Calculated properties

With r²SCAN, we obtain for Cs₃Sr₂Cl₇ in I4/mmm a unit cell volume of 913.4 Å³, a number of formula units Z of 2 and a volume per atom of 38.06 Å³.
Calculations on GdPt in Pnma with revPBE+D3 yield a unit-cell volume (8 atoms) of 172.8 Å³.
With PET-MAD-S 1.6 (machine-learned potential), we obtain for Tl in P63/mmc a volume of the conventional unit cell (2 atoms) of 60.12 Å³.
Calculations on Bi₂RuO₅ in P1 with r²SCAN+rVV10 yield a cell volume V of 889.0 Å³ and a number of atoms in the cell of 64.
With GGA-PBEsol, we obtain for Mg₂WAu₃ in P4/mmm a conventional cell volume (6 atoms) of 99.83 Å³.
Calculations on Pt₈Sb in I4/mmm with r²SCAN yield a unit-cell volume (18 atoms) of 284.2 Å³.
Calculations on GdYBi22As8Te24 in P1 with r²SCAN+rVV10 yield a unit cell volume of 1858 Å³, a number of atoms in the cell of 56 and a volume per atom of 33.17 Å³.
Calculations on BaSr₂Zr₃O₉ in P3̄m1 with SevenNet-0 (machine-learned potential) yield a cell volume (Z = 1) of 225.1 Å³ and a volume per atom of 15.00 Å³.
Calculations on Zr₂SnN in R3m with HSE yield a conventional cell volume (hexagonal axes) of 205.1 Å³, a number of atoms in the cell of 12 and a volume per atom of 17.09 Å³.
Calculations on C8O4Se2 in Pnnm with r²SCAN+rVV10 yield a conventional cell volume (28 atoms) of 406.3 Å³.
Calculations on YScZn2 in P4/mmm with HSE yield a volume of the conventional unit cell (Z = 1) of 83.65 Å³.
With HSE, we obtain for Al₅P₂As₂Sb in R3m a conventional cell volume (hexagonal axes, 30 atoms) of 693.0 Å³ and a volume per atom of 23.10 Å³.